According to SevenNet-0+D3(BJ) (machine-learned potential), NbBiO4 in P2/c, monoclinic has a Voigt–Reuss–Hill shear modulus of 45.03 GPa, an E_Hill of 118.9 GPa, a polycrystalline Poisson's ratio ν (Hill average) of 0.321, a longitudinal wave velocity of the polycrystalline aggregate of 4.757 km/s, a polycrystalline shear wave velocity of 2.445 km/s and a Debye temperature derived from elastic moduli of 342.8 K.